With r2SCAN+rVV10, we obtain for amorphous As33Se67 (remark: a learned potential made the glass; this method failed its lab check; its conductivities tend to be low) a harmonic (Allen-Feldman) thermal conductivity at 600 K of 0.156 W/(m·K).

With r2SCAN+rVV10, we obtain for amorphous Ge43Sb25Se32 (remark: a learned potential made the glass; this method failed its lab check; its conductivities tend to be low) a harmonic (Allen-Feldman) thermal conductivity at 100 K of 0.170 W/(m·K), a harmonic (Allen-Feldman) thermal conductivity at 150 K of 0.181 W/(m·K), a harmonic (Allen-Feldman) thermal conductivity at 200 K of 0.186 W/(m·K), a harmonic (Allen-Feldman) thermal conductivity at 250 K of 0.188 W/(m·K), a harmonic (Allen-Feldman) thermal conductivity at 400 K of 0.190 W/(m·K) and a harmonic (Allen-Feldman) thermal conductivity at 500 K of 0.191 W/(m·K).

Calculations on amorphous As50Sb20Te30 with r2SCAN+rVV10 (remark: a learned potential made the glass; this method failed its lab check; its conductivities tend to be low) yield a harmonic (Allen-Feldman) thermal conductivity at 100 K of 0.148 W/(m·K), a harmonic (Allen-Feldman) thermal conductivity at 150 K of 0.154 W/(m·K), a harmonic (Allen-Feldman) thermal conductivity at 200 K of 0.156 W/(m·K), a harmonic (Allen-Feldman) thermal conductivity at 250 K of 0.158 W/(m·K), a harmonic (Allen-Feldman) thermal conductivity at 400 K of 0.159 W/(m·K) and a harmonic (Allen-Feldman) thermal conductivity at 500 K of 0.159 W/(m·K).

With r2SCAN+rVV10, we obtain for amorphous Hf76Si17Al7 oxide (remark: a learned potential made the glass; this method failed its lab check; its conductivities tend to be low) a harmonic (Allen-Feldman) thermal conductivity at 600 K of 0.892 W/(m·K).

With r2SCAN+rVV10, we obtain for amorphous 64Al2O3-36Y2O3 (mol%) (remark: a learned potential made the glass; this method failed its lab check; its conductivities tend to be low) a harmonic (Allen-Feldman) thermal conductivity at 100 K of 0.461 W/(m·K), a harmonic (Allen-Feldman) thermal conductivity at 150 K of 0.672 W/(m·K), a harmonic (Allen-Feldman) thermal conductivity at 200 K of 0.829 W/(m·K), a harmonic (Allen-Feldman) thermal conductivity at 250 K of 0.943 W/(m·K), a harmonic (Allen-Feldman) thermal conductivity at 400 K of 1.13 W/(m·K) and a harmonic (Allen-Feldman) thermal conductivity at 500 K of 1.19 W/(m·K).

With r2SCAN+rVV10, we obtain for amorphous B29N25H23Si23 (density 1.845 g/cm³) (remark: a learned potential made the glass; this method failed its lab check; its conductivities tend to be low) a harmonic (Allen-Feldman) thermal conductivity at 600 K of 0.889 W/(m·K).

Calculations on amorphous 29.9La2O3–46.8HfO2–23.4SiO2 (mol%) with r2SCAN+rVV10 (remark: a learned potential made the glass; this method failed its lab check; its conductivities tend to be low) yield a harmonic (Allen-Feldman) thermal conductivity at 600 K of 0.788 W/(m·K).

Calculations on amorphous As28Ge17Se55 with r2SCAN+rVV10 (remark: a learned potential made the glass; this method failed its lab check; its conductivities tend to be low) yield a harmonic (Allen-Feldman) thermal conductivity at 100 K of 0.129 W/(m·K), a harmonic (Allen-Feldman) thermal conductivity at 150 K of 0.137 W/(m·K), a harmonic (Allen-Feldman) thermal conductivity at 200 K of 0.141 W/(m·K), a harmonic (Allen-Feldman) thermal conductivity at 250 K of 0.143 W/(m·K), a harmonic (Allen-Feldman) thermal conductivity at 400 K of 0.145 W/(m·K) and a harmonic (Allen-Feldman) thermal conductivity at 500 K of 0.145 W/(m·K).

Calculations on amorphous Al80Si14Zr6 oxide with r2SCAN+rVV10 (remark: a learned potential made the glass; this method failed its lab check; its conductivities tend to be low) yield a harmonic (Allen-Feldman) thermal conductivity at 600 K of 1.65 W/(m·K).

Calculations on amorphous Si12Se88 with r2SCAN+rVV10 (remark: a learned potential made the glass; this method failed its lab check; its conductivities tend to be low) yield a harmonic (Allen-Feldman) thermal conductivity at 100 K of 0.118 W/(m·K), a harmonic (Allen-Feldman) thermal conductivity at 150 K of 0.124 W/(m·K), a harmonic (Allen-Feldman) thermal conductivity at 200 K of 0.127 W/(m·K), a harmonic (Allen-Feldman) thermal conductivity at 250 K of 0.128 W/(m·K), a harmonic (Allen-Feldman) thermal conductivity at 400 K of 0.130 W/(m·K) and a harmonic (Allen-Feldman) thermal conductivity at 500 K of 0.131 W/(m·K).

Calculations on amorphous 75TiO2–25Al2O3 (mol%) with r2SCAN+rVV10 (remark: a learned potential made the glass; this method failed its lab check; its conductivities tend to be low) yield a harmonic (Allen-Feldman) thermal conductivity at 600 K of 1.54 W/(m·K).

Calculations on amorphous 57.5In2O3–42.5SiO2 (mol%) with r2SCAN+rVV10 (remark: a learned potential made the glass; this method failed its lab check; its conductivities tend to be low) yield a harmonic (Allen-Feldman) thermal conductivity at 600 K of 0.757 W/(m·K).

With r2SCAN+rVV10, we obtain for amorphous 58La2O3-42Al2O3 (mol%) (remark: a learned potential made the glass; this method failed its lab check; its conductivities tend to be low) a harmonic (Allen-Feldman) thermal conductivity at 100 K of 0.386 W/(m·K), a harmonic (Allen-Feldman) thermal conductivity at 150 K of 0.527 W/(m·K), a harmonic (Allen-Feldman) thermal conductivity at 200 K of 0.624 W/(m·K), a harmonic (Allen-Feldman) thermal conductivity at 250 K of 0.691 W/(m·K), a harmonic (Allen-Feldman) thermal conductivity at 400 K of 0.795 W/(m·K) and a harmonic (Allen-Feldman) thermal conductivity at 500 K of 0.826 W/(m·K).

Calculations on amorphous Ge44Te45Se11 with r2SCAN+rVV10 (remark: a learned potential made the glass; this method failed its lab check; its conductivities tend to be low) yield a harmonic (Allen-Feldman) thermal conductivity at 600 K of 0.157 W/(m·K).

Calculations on amorphous Ge31Sb23Se25Te21 with r2SCAN+rVV10 (remark: a learned potential made the glass; this method failed its lab check; its conductivities tend to be low) yield a harmonic (Allen-Feldman) thermal conductivity at 100 K of 0.155 W/(m·K), a harmonic (Allen-Feldman) thermal conductivity at 150 K of 0.163 W/(m·K), a harmonic (Allen-Feldman) thermal conductivity at 200 K of 0.166 W/(m·K), a harmonic (Allen-Feldman) thermal conductivity at 250 K of 0.167 W/(m·K), a harmonic (Allen-Feldman) thermal conductivity at 400 K of 0.169 W/(m·K) and a harmonic (Allen-Feldman) thermal conductivity at 500 K of 0.169 W/(m·K).

With r2SCAN+rVV10, we obtain for amorphous 58SnO2-42ZnO (mol%) (remark: a learned potential made the glass; this method failed its lab check; its conductivities tend to be low) a harmonic (Allen-Feldman) thermal conductivity at 600 K of 0.948 W/(m·K).

With r2SCAN+rVV10, we obtain for amorphous Si79Ca21 oxynitride with 32% N (remark: a learned potential made the glass; this method failed its lab check; its conductivities tend to be low) a harmonic (Allen-Feldman) thermal conductivity at 600 K of 1.15 W/(m·K).

Calculations on amorphous 70TeO2–20WO3–10La2O3 (mol%) with r2SCAN+rVV10 (remark: a learned potential made the glass; this method failed its lab check; its conductivities tend to be low) yield a harmonic (Allen-Feldman) thermal conductivity at 600 K of 0.560 W/(m·K).

Calculations on amorphous Si0.75Zr0.25O1.607N0.262 with r2SCAN+rVV10 (remark: a learned potential made the glass; this method failed its lab check; its conductivities tend to be low) yield a harmonic (Allen-Feldman) thermal conductivity at 600 K of 1.01 W/(m·K).

Calculations on amorphous 46Al2O3–54ZrO2 (mol%) with r2SCAN+rVV10 (remark: a learned potential made the glass; this method failed its lab check; its conductivities tend to be low) yield a harmonic (Allen-Feldman) thermal conductivity at 100 K of 0.478 W/(m·K), a harmonic (Allen-Feldman) thermal conductivity at 150 K of 0.725 W/(m·K), a harmonic (Allen-Feldman) thermal conductivity at 200 K of 0.915 W/(m·K), a harmonic (Allen-Feldman) thermal conductivity at 250 K of 1.06 W/(m·K), a harmonic (Allen-Feldman) thermal conductivity at 400 K of 1.29 W/(m·K) and a harmonic (Allen-Feldman) thermal conductivity at 500 K of 1.36 W/(m·K).

With r2SCAN+rVV10, we obtain for amorphous Si60B27N13 (density 2.103 g/cm³) (remark: a learned potential made the glass; this method failed its lab check; its conductivities tend to be low) a harmonic (Allen-Feldman) thermal conductivity at 600 K of 0.771 W/(m·K).

With r2SCAN+rVV10, we obtain for amorphous La0.54Hf0.24Al0.22O0.679N0.627 (remark: a learned potential made the glass; this method failed its lab check; its conductivities tend to be low) a harmonic (Allen-Feldman) thermal conductivity at 100 K of 0.384 W/(m·K), a harmonic (Allen-Feldman) thermal conductivity at 150 K of 0.513 W/(m·K), a harmonic (Allen-Feldman) thermal conductivity at 200 K of 0.606 W/(m·K), a harmonic (Allen-Feldman) thermal conductivity at 250 K of 0.671 W/(m·K), a harmonic (Allen-Feldman) thermal conductivity at 400 K of 0.772 W/(m·K) and a harmonic (Allen-Feldman) thermal conductivity at 500 K of 0.803 W/(m·K).

Calculations on amorphous In39Ga30Zn19Sn12 oxide with r2SCAN+rVV10 (remark: a learned potential made the glass; this method failed its lab check; its conductivities tend to be low) yield a harmonic (Allen-Feldman) thermal conductivity at 100 K of 0.448 W/(m·K), a harmonic (Allen-Feldman) thermal conductivity at 150 K of 0.588 W/(m·K), a harmonic (Allen-Feldman) thermal conductivity at 200 K of 0.683 W/(m·K), a harmonic (Allen-Feldman) thermal conductivity at 250 K of 0.749 W/(m·K), a harmonic (Allen-Feldman) thermal conductivity at 400 K of 0.850 W/(m·K) and a harmonic (Allen-Feldman) thermal conductivity at 500 K of 0.881 W/(m·K).

Calculations on amorphous C63Si21N16 (density 2.196 g/cm³) with r2SCAN+rVV10 (remark: a learned potential made the glass; this method failed its lab check; its conductivities tend to be low) yield a harmonic (Allen-Feldman) thermal conductivity at 600 K of 1.52 W/(m·K).